First-principles data

crystal; space group; method; result
orthorhombic Sc₅Hf₃; Pmm2; r2SCAN meta-GGA; "magnetization 0.003 T; spin polarization at the Fermi level 0.0 %"
triclinic NbPd₄Au₂; P1; r2SCAN meta-GGA; density of states at the Fermi energy 0.52 per eV per atom
chalcopyrite ZnGeSb₂; -; r2SCAN+rVV10; "highest principal lattice thermal conductivity (LTC) at room temperature from an r2SCAN phonon BTE calculation 16.96 W m-1 K-1; gain in phonon thermal conductivity at room temperature on removing isotope scattering (r2SCAN with a dispersion correction) 2.51 %"
ScGaO3; C2/c; r2SCAN meta-GGA; "temperature derivative of the energy gap at room temperature -0.82 meV/K; zero-point motion correction to the bandgap -555 meV; band gap renormalization at room temperature -679 meV; temperature-induced bandgap shift from 0 K to 300 K -124 meV; mean optical dielectric constant 3.90"